Simulation summary

Formula	Symmetry	Case	Theory	Result	measured
cubic OsKCl₆	F4̄3m, no. 216	-	r2SCAN with spin-orbit coupling in second variation	K (r2SCAN) 0.65 MJ/m³; MCA energy per magnetic site at the r²SCAN level 0.917 meV; orbital magnetic moment of the most magnetic atom (r2SCAN) -0.055 μ_B	-
LaLuSe3	Cmcm	-	rev-vdW-DF2	calculated band gap 0.4 eV	-
monoclinic RuScMg₂O₆	Pc, no. 7	-	DFT (r2SCAN)	density ρ 4.50 g/cm3; cohesive energy of the solid 5.59 eV/atom	-
hexagonal BeIr₃GdB	P6₃/mmc, no. 194	-	DFT (r2SCAN)	atomic volume 14 Å³ per atom	-
β-HgI₂	-	-	hybrid DFT (HSE06)	calculated band gap 2.9 eV	band gap = 2.39 eV (β)
Cd3ZnS2Se2	Pm	-	DFT (PBEsol)	average electron effective mass 0.09 mₑ	-
trigonal Ce₂AsON	P3m1, no. 156	-	DFT (r2SCAN)	atomic volume 18 Å³ per atom	-
LaAgOS	P4/nmm	(100) surface, 12.3 Å film	DFT (PBE)	surface energy per unit area 0.8 J/m^2	-
rhombohedral VZrF₆	R3̄, no. 148	-	r2SCAN+rVV10	density ρ 3.77 g/cm3; energy relative to the most stable decomposition products 25 meV atom⁻¹; cohesive energy of the solid 5.70 eV/atom	-
Ba2TlSn4Bi	R-3m	-	r2SCAN+rVV10	total solar absorptance of a smooth, flat surface 36 %; localised surface plasmon Q factor (−ε_1/ε_2) for 633 nm light 0.24; optical reflectance for 633 nm light 61 %; luminous transmittance in daylight (10 nm film) 22 %; polarization contrast in reflectance at 633 nm 6 points; ratio of the second-largest to the largest principal plasma energy 1	-
CuMg(CO3)2	P-1	-	DFT (r2SCAN)	K_0 110 GPa	-
Mg2PoTe	Pbam	-	r2SCAN+rVV10	density ρ 4.53 g/cm3; energy relative to the most stable decomposition products 21 meV atom⁻¹; cohesive energy of the solid 3.01 eV/atom	-